We ran GGA-PBEsol on Y2Cu2Se (space group P-6m2) and found that its volume of the conventional unit cell is 103.8 Å³ and its number of formula units Z is 1.
We ran rVV10 on ZrSn3Se8 (space group P2/m) and found that its conventional cell volume is 324.1 Å³ and its number of formula units Z is 1.
When NaLiCl2 (space group P-4m2) is calculated with r2SCAN0, the cell volume (4 atoms) is 97.60 Å³.
When eta2-AlCu is calculated with r²SCAN, the unit cell volume is 273.7 Å³ and the number of atoms in the cell is 20.
When Ni4Pd13Sn3 (space group P4/mmm) is calculated with r²SCAN, the volume of the conventional unit cell (Z = 1) is 296.6 Å³ and the volume per atom is 14.83 Å³.
We ran r²SCAN on AgY3As2Te2 (space group P-4m2) and found that its unit cell volume (Z = 1) is 254.7 Å³.
When K2Be3Se4 (space group Ibam) is calculated with r²SCAN, the unit cell volume is 783.7 Å³ and the number of atoms in the cell is 36.
We ran r2SCAN+U on MnTaO4 (space group P2/c) and found that its unit cell volume (12 atoms) is 131.2 Å³ and its volume per atom is 10.93 Å³.
We ran GGA-PBEsol on Ta2WSiC4 (space group P3m1) and found that its cell volume V (Z = 1) is 101.7 Å³.
We ran GGA-PBEsol on Zr2Si3C5 (space group R3m) and found that its volume of the unit cell (hexagonal axes, 30 atoms) is 376.8 Å³ and its volume per atom is 12.56 Å³.
We ran r²SCAN on Nb4Fe5Ge3 (space group C2/m) and found that its unit cell volume is 340.1 Å³ and its number of formula units Z is 2.
When Li5AgCu (space group Imm2) is calculated with vdW-DF-C09, the volume of the conventional unit cell is 214.8 Å³ and the number of formula units Z is 2.
We ran PET-OMAD-S (machine-learned potential) on Mg2ZnPAs (space group P3m1) and found that its cell volume V is 94.40 Å³ and its number of atoms in the cell is 5.
We ran vdW-DF-cx on TiS2 (space group P-3m1) and found that its volume of the unit cell is 55.51 Å³, its number of atoms in the cell is 3 and its volume per atom is 18.50 Å³.
When NaBaSeF (space group P4/nmm) is calculated with r²SCAN, the unit cell volume (8 atoms) is 194.2 Å³.
We ran r²SCAN on La2Pt (space group Cmc21) and found that its conventional cell volume is 361.8 Å³ and its number of atoms in the cell is 12.